DFT results

| Formula | Space group | Case | Functional | Result |
|---|---|---|---|---|
| Cd0.125Mg0.875GeAs2 | I-42d, #122 | random-alloy phase | HSE06 | gaps to the conduction edge at other points (zone-boundary point k = (0.5, 0.5, 0)) 1.74 eV |
| BiSbTe3 | R-3m, #166 | random-alloy phase | HSE06 | gaps to the conduction edge at other points (near k = (0, 0.07, 1.04)) 0.79 eV; gaps to the conduction edge at other points (zone-boundary point k = (0.5, 0, 0.5)) 0.90 eV; gaps to the conduction edge at other points (near k = (0.07, 0.07, 0)) 0.90 eV; gaps to the conduction edge at other points (near k = (0.23, 0, 0.8)) 1.00 eV |